DFT results

PbZr₂O₆ (P3̄1m) | DFT-r2SCAN | elastic shear modulus: 80 GPa | tensile modulus: 207 GPa
Zr5Si4 (P63/mcm) | DFT-r2SCAN | average partial charge on zirconium by Bader partitioning: 1.27 e | average partial charge on silicon by Bader partitioning: -1.58 e
Y₄SbTeSe₂ (P2/m) | r2SCAN+rVV10 | V/N: 26.4 A^3/atom
Ba₂CoO₄ (Cmcm) | DFT-HSE06 | theoretical E_g (direct): 3.14 eV
RbHoSe₂ (R3̄m), at T = 600 K | r2SCAN+rVV10 | upper cut-off frequency enclosing 50% of the integrated spectral thermal conductivity κ(ω): 51 cm-1 | upper cut-off frequency enclosing 90% of the integrated spectral thermal conductivity κ(ω): 103 cm-1
Cs₅P₂I₂ (Cmce) | r2SCAN+rVV10 | local magnetic moment on P: 0.14 μB
Ta₂AlC MAX phase (P6₃/mmc) | DFT-r2SCAN | square root of the c-axis mean-square displacement (MSD) of Ta at 298 K: 0.050 Å | rms vibrational amplitude of tantalum in a direction perpendicular to c at 298 K: 0.049 Å | square root of the c-axis mean-square displacement (MSD) of Al at 298 K: 0.058 Å | rms vibrational amplitude of aluminum in a direction perpendicular to c at 298 K: 0.085 Å | square root of the c-axis mean-square displacement (MSD) of C at 298 K: 0.062 Å | rms vibrational amplitude of carbon in a direction perpendicular to c at 298 K: 0.057 Å
tetragonal YOF (P4/nmm) | DFT-r2SCAN | Y 4d electron count per atom (filled states): 1.1 | Y 4d-band center vs. VBM (occupied states): -2.34 eV | O 2p electron count per atom (filled states): 4.9 | O 2p-band center vs. VBM (occupied states): -1.34 eV | F 2p electron count per atom (filled states): 5.6 | F 2p-band center vs. VBM (occupied states): -3.30 eV
Cd₄SnS₅ (I4/mmm), external pressure of 1 GPa | PET-OMAD-S (machine-learned potential) | frequency of the lowest Γ-point optical mode (negative values denote imaginary frequencies): 38.81 cm-1
Y₂Au₆In (P3̄m1) | DFT-r2SCAN | C_abs/V of a small sphere in water (400–700 nm): 26 μm²/μm³ | C_abs/V of a small sphere in water (700–1350 nm): 4.1 μm²/μm³
La₄As₂O₃S₆ (Iba2) | DFT-r2SCAN | V/N: 22.9 A^3/atom
BeAg₂SnTeSe₃ (P1) | r2SCAN+D3(BJ) | formation energy referenced to the I4̄ phases of BeAg₂SnSe₄ and BeAg₂SnTe₄: 7.652 meV atom⁻¹